r²SCAN run on Ti6As2O (space group C2/m, No. 12) finished: cell volume (18 atoms) = 262.4 Å³
r²SCAN run on zirconium indium nitride (Zr6In2N) (space group P4/mmm, No. 123) finished: cell volume (Z = 1) = 181.5 Å³
MS1 run on Ti-Fe-Pd compound TiFe4Pd (space group F-43m, No. 216) (remark: doubtful) finished: cell volume = 303.8 Å³, number of formula units Z = 4
BEEF-vdW run on Bi2CN2O2 (space group P-3m1, No. 164) finished: cell volume (Z = 1) = 113.8 Å³
PBE+U run on magnesium zinc oxide (MgZnO2) (space group Pmn21, No. 31) finished: cell volume = 98.22 Å³, number of formula units Z = 2
GGA-PBEsol run on Mg-Cd-Zr compound MgCdZr6 (space group Cmmm, No. 65) finished: cell volume = 341.7 Å³, number of formula units Z = 2
r²SCAN+U run on nickelaustinite (CaNi(AsO4)(OH)) finished: cell volume (36 atoms) = 392.0 Å³
PET-OMat-S (machine-learned potential) run on AuCuInGaTe3Se (space group P1, No. 1) finished: cell volume = 237.5 Å³, number of formula units Z = 1, volume per atom = 29.68 Å³
PET-OMAD-S (machine-learned potential) run on Y-Pd-Ag-Ga compound Y4PdAg2Ga (space group R-3m, No. 166) finished: cell volume (hexagonal axes, Z = 3) = 531.3 Å³
r²SCAN run on CsTiMoO4(AsO4) (space group P3) finished: cell volume (12 atoms) = 213.2 Å³
HSE06 run on K2MnCl4Br2 (space group I4/mmm, No. 139) finished: cell volume (18 atoms) = 510.1 Å³
GGA-PBE run on BeTe (beryllium telluride) (space group F-43m, No. 216) finished: cell volume = 181.9 Å³, number of atoms in the cell = 8, volume per atom = 22.73 Å³
GGA-PBE run on β-NaFeO2-type zinc germanium nitride finished: cell volume (16 atoms) = 187.9 Å³, volume per atom = 11.74 Å³
r²SCAN run on ThTaC2 (space group Pnma) finished: cell volume = 239.5 Å³, number of atoms in the cell = 16
r²SCAN+rVV10 run on Cd5Te4S (space group R3m, No. 160) finished: cell volume (hexagonal axes) = 978.9 Å³, number of formula units Z = 3
PET-OMAD-S (machine-learned potential) run on BaRh2Si2 (space group P21/c) finished: cell volume (20 atoms) = 400.7 Å³, volume per atom = 20.03 Å³